First-principles data

Sc4Ir3 (R-3m) | DFT (PBEsol) | unit cell volume (hexagonal axes, 21 atoms): 381.7 Å³ | volume per atom: 18.17 Å³
Ac4Bi2N2S (C2/m) | r2SCAN+rVV10 | unit cell volume (Z = 2): 546.5 Å³